Computed values

We ran DFT-r2SCAN on Mg2TeS4 (Fdd2) and found that its polar well depth upper bound is -18.6 meV/atom and its non-polar reference's energy above the crystal is 108 meV/atom.
When P-3m1 HfS2(0001)/R-3m Ba2PCl(0001) is calculated with r2SCAN+rVV10 with HSE06 band edges, the valence offset (film less substrate) is -0.86 eV and the conduction offset (film less substrate) is -0.83 eV.